[SevenNet-l3i5 (machine-learned potential)] KCsO8BrCl (R3m): unit-cell volume (hexagonal axes) = 701.2 Å³, number of formula units Z = 3
[hybrid DFT (HSE06)] MoMgCa2O6 (Fm-3m): unit cell volume (40 atoms) = 467.9 Å³
[DFT (PBEsol)] Na2RbTeH (P4/mmm): cell volume = 130.8 Å³, number of atoms in the cell = 5
[DFT (r2SCAN)] Sn5AlZn2 (P-1): cell volume V (Z = 2) = 452.2 Å³, volume per atom = 28.26 Å³
[DFT (PBEsol)] CoAuGeSi (Pmn21): unit cell volume (Z = 2) = 117.0 Å³, volume per atom = 14.63 Å³
[DFT (r2SCAN)] half-Heusler SnInLi (F-43m): conventional cell volume (12 atoms) = 304.4 Å³, volume per atom = 25.37 Å³
[DFT (r2SCAN)] FeCu3S4 (I-42m): unit cell volume = 281.9 Å³, number of atoms in the cell = 16
[DFT-LDA] ZnAl2Te4 (Fd-3m): cell volume = 1461 Å³, number of formula units Z = 8
[r2SCAN+U] Hg2CoMoO6 (P1): volume of the unit cell = 174.8 Å³, number of formula units Z = 1
[SevenNet-0 (machine-learned potential)] CSi3O8 (P-4): unit cell volume = 153.5 Å³, number of atoms in the cell = 12
[DFT (PBE)] Al3AuLa (I4mm): cell volume = 210.5 Å³, number of formula units Z = 2
[DFT (PBEsol)] BaSrZrTiO6 (P42/m): volume of the conventional unit cell = 263.3 Å³, number of formula units Z = 2
[rev-vdW-DF2] YSb7P8O32 (Cm): unit cell volume (96 atoms) = 1292 Å³
[DFT (PBE)] SnPb2S2Se (Cm): unit cell volume = 328.7 Å³, number of atoms in the cell = 12
[EAM (force field)] Ni4Pd4Fe (C2/m): unit cell volume = 233.4 Å³, number of atoms in the cell = 18
[r2SCAN+rVV10] AlGaZnSe4 (I-4): unit-cell volume (Z = 2) = 332.1 Å³
[DFT (PBEsol)] ordered Mo0.5W0.5Ir2Cd (P4/mmm): unit cell volume (8 atoms) = 124.1 Å³, volume per atom = 15.51 Å³
[DFT (PBEsol)] Ca2Zn2SiGa (P-6m2): cell volume = 122.2 Å³, number of formula units Z = 1
[HSEsol] GaLiCl4 (I-4): volume of the conventional unit cell (12 atoms) = 324.0 Å³
[MACE-MPA-0 (machine-learned potential)] MgLi5 (P-62m): unit-cell volume = 120.6 Å³, number of atoms in the cell = 6
[PET-OMAD-S (machine-learned potential)] InPb (R-3m): unit cell volume (hexagonal axes) = 168.1 Å³, number of formula units Z = 3
[DFT-LDA] ordered LaAs0.5Sb0.5 (P4/mmm): unit cell volume (4 atoms) = 122.3 Å³
[DFT (r2SCAN)] PdBa2Se (R-3m): unit cell volume (hexagonal axes) = 428.0 Å³, number of formula units Z = 3
[r2SCAN+rVV10] Bi4Pb7Te11Se2 (P-1): conventional cell volume (Z = 1) = 841.4 Å³, volume per atom = 35.06 Å³